When Ag<sub>2</sub>SSe<sub>3</sub>SiZn (Pmn2<sub>1</sub>) is calculated with DFT-r2SCAN, the mean distance from Se to its 4 nearest neighbours is 2.521 Å.